Calculated properties

AgSnGaF₆ in P3, (0001)-plane biaxial strain: -1.5% by r2SCAN meta-GGA -> lowest q = 0 optical phonon frequency ν_opt (minus sign if imaginary) 70.06 cm⁻¹, mean high-frequency relative permittivity 3.008, n_∞ (orientational average) 1.734, birefringence (n_e − n_o) -0.089
Ni₂SnO₄ in Fd3̄m by HSE06 hybrid DFT (remark: not the ground state) -> lowest q = 0 optical phonon frequency ν_opt (minus sign if imaginary) 149.1 cm⁻¹
ordered Ga₀.₂₅Sc₀.₂₅Al₀.₅N in Cm by DFT (PBEsol) -> lowest q = 0 optical phonon frequency ν_opt (minus sign if imaginary) 165.8 cm⁻¹, mean high-frequency relative permittivity 7.195, n_∞ (orientational average) 2.682
AgCuZnPbTe4 in I-4 by r2SCAN meta-GGA (remark: metallic, and in good metals electrons carry most of the heat; the lattice part leaves out scattering by electrons, so may be too high) -> lowest q = 0 optical phonon frequency ν_opt (minus sign if imaginary) 38.01 cm⁻¹, directionally averaged lattice thermal conductivity κ_L at 300 K 3.371 W m-1 K-1, lattice thermal conductivity κ_⊥ (normal to c) at 300 K 3.517 W m-1 K-1, phonon thermal conductivity along the c-axis at 300 K 3.079 W m-1 K-1, mean phonon thermal conductivity κ_ph at 300 K, excluding phonon-isotope scattering 3.393 W m-1 K-1